r²SCAN predicts that ZrCoAs (space group F-43m) has a unit-cell volume of 195.5 Å³, a number of atoms in the cell of 12 and a volume per atom of 16.29 Å³. r²SCAN+rVV10 predicts that YAgSnSe3 (space group P3m1) has a cell volume V of 151.3 Å³, a number of atoms in the cell of 6 and a volume per atom of 25.22 Å³. rVV10 predicts that Ge4 S1 Se2 Te1 (space group Pm, #6) has a unit cell volume of 206.3 Å³ and a number of formula units Z of 1. r²SCAN predicts that Co1 In2 Sc3 (space group P4/mmm, #123) (remark: doubtful) has a cell volume (6 atoms) of 121.5 Å³. PBE+D3(BJ) gives Mo1 S7 Se1 Ti3 (space group P3m1, #156) a unit-cell volume of 219.8 Å³, a number of atoms in the cell of 12 and a volume per atom of 18.32 Å³. r²SCAN gives Cu1 Ge1 Ti1 (space group I4/mmm, #139) a cell volume of 173.4 Å³ and a number of formula units Z of 4. r²SCAN+rVV10 predicts that Ni5 O12 Pb2 (space group P2/m, #10) has a unit cell volume (19 atoms) of 249.8 Å³. MACE-MPA-0 (machine-learned potential) predicts that K3NaMoWO8 (space group P3m1) has a volume of the unit cell of 260.3 Å³ and a number of atoms in the cell of 14. PET-OMat-S (machine-learned potential) predicts that TlAgS (space group P4/nmm) has a unit cell volume (6 atoms) of 147.8 Å³. r²SCAN+rVV10 predicts that C2H6Zn (space group P21/c, #14) has a cell volume of 165.6 Å³ and a number of atoms in the cell of 18. MACE-MPA-0 (machine-learned potential) gives CoGa4 (space group Im-3m) a cell volume V of 168.8 Å³, a number of atoms in the cell of 10 and a volume per atom of 16.88 Å³. PET-OMAD-S+D3(BJ) (machine-learned potential) gives H1 N1 Sr1 (space group I4mm, #107) a cell volume of 80.68 Å³ and a number of atoms in the cell of 6. r²SCAN predicts that Nb1 Sb2 Ti2 (space group Cmc21, #36) has a conventional cell volume of 406.4 Å³ and a number of formula units Z of 4. MACE-MPA-0 (machine-learned potential) gives Al1 C1 Mo1 Ta1 (space group P-6m2, #187) a conventional cell volume of 110.7 Å³, a number of formula units Z of 2 and a volume per atom of 13.84 Å³. vdW-DF3-opt2 gives Te4 V3 (space group P63/m, #176) a conventional cell volume of 321.2 Å³ and a number of formula units Z of 2. PBE+D3(BJ) predicts that B5 N6 Sc1 (space group R32, #155) has a conventional cell volume (hexagonal axes, Z = 3) of 341.9 Å³.